Formula  Space group  Functional  Remark  Result
MgNiSi2  Cmcm  DFT (r2SCAN)  -  cell volume V 221.3 Å³; number of atoms in the cell 16; volume per atom 13.83 Å³
Sn2CrKO6  P63/mcm  DFT (r2SCAN)  -  cell volume V 324.8 Å³; number of atoms in the cell 20
PbCoLaGeSi  Imm2  MACE-MPA-0 (machine-learned potential)  -  cell volume V (Z = 2) 210.1 Å³
ordered Ba0.5Ca0.5Te  P4/mmm  DFT (r2SCAN)  -  cell volume V 155.6 Å³; number of atoms in the cell 4
MoTi2B4C  R3m  DFT (r2SCAN)  -  cell volume V (hexagonal axes, 72 atoms) 643.7 Å³; volume per atom 8.940 Å³
Ce2O3  P-3m1  r2SCAN+D3  -  cell volume V (Z = 1) 77.90 Å³; volume per atom 15.58 Å³
In2O2BrI  P4mm  PBE+D3(BJ)  -  cell volume V (6 atoms) 125.9 Å³
HgSb2S4  C2/m  r2SCAN+D3(BJ)  -  cell volume V (28 atoms) 698.6 Å³
CuCo2Nb3  P4/mmm  DFT (r2SCAN)  -  cell volume V 85.05 Å³; number of atoms in the cell 6
manganese diboride  P6/mmm  DFT (PBEsol)  not the ground state  cell volume V 22.00 Å³; number of atoms in the cell 3
CdMgSi2Sb4  I-4  DFT (r2SCAN)  -  cell volume V 484.2 Å³; number of atoms in the cell 16; volume per atom 30.26 Å³
NiPt5Hf2Si8  Pm  DFT (PBEsol)  -  cell volume V 248.2 Å³; number of formula units Z 1; volume per atom 15.51 Å³